Simulation summary

Pd3NiTi2ZrAs4 [Pm] | r²SCAN | mean Bader atomic volume of zirconium 13.4 Å³ | mean Bader atomic volume of titanium 10.7 Å³ | mean Bader atomic volume of nickel 12.7 Å³ | mean Bader atomic volume of palladium 17.8 Å³ | mean Bader atomic volume of arsenic 20.5 Å³
rock-salt SnS [Fm-3m] | r²SCAN | mean Bader atomic volume of tin 22.3 Å³ | mean Bader atomic volume of sulfur 26.7 Å³
Fe3Hf5 [P4/mmm] | r²SCAN | mean Bader atomic volume of hafnium 17.1 Å³ | mean Bader atomic volume of iron 18.0 Å³
Ga8Pd2Ir [C2/m] | r²SCAN | mean Bader atomic volume of iridium 22.1 Å³ | mean Bader atomic volume of palladium 18.7 Å³ | mean Bader atomic volume of gallium 15.1 Å³
CaPdCuAs2 [I-4m2] | r²SCAN | mean Bader atomic volume of calcium 13.8 Å³ | mean Bader atomic volume of palladium 19.5 Å³ | mean Bader atomic volume of copper 13.9 Å³ | mean Bader atomic volume of arsenic 22.0 Å³
Eu2KI5 [P21/c] | r2SCAN+rVV10 | mean Bader atomic volume of potassium 23.3 Å³ | mean Bader atomic volume of europium 22.2 Å³ | mean Bader atomic volume of iodine 48.0 Å³
pyroxene-type GaBiO3 | r²SCAN | mean Bader atomic volume of bismuth 18.7 Å³ | mean Bader atomic volume of gallium 8.5 Å³ | mean Bader atomic volume of oxygen 14.1 Å³
SrLaY2Ru [P4/mmm] | r²SCAN | mean Bader atomic volume of strontium 27.7 Å³ | mean Bader atomic volume of lanthanum 33.8 Å³ | mean Bader atomic volume of yttrium 32.9 Å³ | mean Bader atomic volume of ruthenium 46.0 Å³
Fe4Ni3Pt [Pmma] | r²SCAN | mean Bader atomic volume of iron 10.6 Å³ | mean Bader atomic volume of nickel 11.8 Å³ | mean Bader atomic volume of platinum 17.8 Å³
Ga3RuCa3Ge2 [P-62m] | r²SCAN | mean Bader atomic volume of calcium 13.5 Å³ | mean Bader atomic volume of ruthenium 24.5 Å³ | mean Bader atomic volume of gallium 19.2 Å³ | mean Bader atomic volume of germanium 28.7 Å³
AlTa5Ge2 [I4/mcm] | r²SCAN | mean Bader atomic volume of tantalum 17.1 Å³ | mean Bader atomic volume of aluminum 13.7 Å³ | mean Bader atomic volume of germanium 17.1 Å³
RuNb2 [P-3m1] | r²SCAN | mean Bader atomic volume of niobium 14.8 Å³ | mean Bader atomic volume of ruthenium 19.5 Å³
RuPd3Pt12 [P4/mmm] | r²SCAN | mean Bader atomic volume of ruthenium 13.0 Å³ | mean Bader atomic volume of palladium 13.5 Å³ | mean Bader atomic volume of platinum 15.7 Å³
NiPt3Zn [C2/m] | r²SCAN | mean Bader atomic volume of nickel 10.4 Å³ | mean Bader atomic volume of platinum 16.6 Å³ | mean Bader atomic volume of zinc 10.2 Å³
Sn2YGe [P4/mmm] | r²SCAN | mean Bader atomic volume of yttrium 16.4 Å³ | mean Bader atomic volume of tin 26.9 Å³ | mean Bader atomic volume of germanium 25.3 Å³
InCu2Mg [Fm-3m] | r²SCAN | mean Bader atomic volume of magnesium 5.7 Å³ | mean Bader atomic volume of copper 17.9 Å³ | mean Bader atomic volume of indium 20.9 Å³
Au4PdSr2Ge3 [P-4m2] | r²SCAN | mean Bader atomic volume of strontium 18.7 Å³ | mean Bader atomic volume of palladium 20.5 Å³ | mean Bader atomic volume of gold 24.9 Å³ | mean Bader atomic volume of germanium 18.9 Å³
Ca4Y3ScTe8 [R-3m] | r2SCAN+rVV10 | mean Bader atomic volume of calcium 14.5 Å³ | mean Bader atomic volume of yttrium 17.2 Å³ | mean Bader atomic volume of scandium 13.5 Å³ | mean Bader atomic volume of tellurium 43.9 Å³
SrFe2C2 [I4/mmm] | r²SCAN | mean Bader atomic volume of strontium 17.8 Å³ | mean Bader atomic volume of iron 10.0 Å³ | mean Bader atomic volume of carbon 13.5 Å³
Ag2WS4 [P-42m] | r2SCAN+rVV10 | mean Bader atomic volume of silver 22.2 Å³ | mean Bader atomic volume of tungsten 14.3 Å³ | mean Bader atomic volume of sulfur 29.9 Å³
CdBiCsI6 [P312] | r2SCAN+rVV10 | mean Bader atomic volume of cesium 41.0 Å³ | mean Bader atomic volume of bismuth 24.5 Å³ | mean Bader atomic volume of cadmium 18.7 Å³ | mean Bader atomic volume of iodine 52.4 Å³
C7H12Cl2O [P-1] | r2SCAN+rVV10 | mean Bader atomic volume of carbon 8.2 Å³ | mean Bader atomic volume of hydrogen 6.4 Å³ | mean Bader atomic volume of oxygen 18.2 Å³ | mean Bader atomic volume of chlorine 30.4 Å³
Ni2La [C2/m] | r²SCAN | mean Bader atomic volume of lanthanum 22.1 Å³ | mean Bader atomic volume of nickel 16.7 Å³
Ni9RhPt2 [P4/mmm] | r²SCAN | mean Bader atomic volume of nickel 10.4 Å³ | mean Bader atomic volume of rhodium 14.5 Å³ | mean Bader atomic volume of platinum 16.7 Å³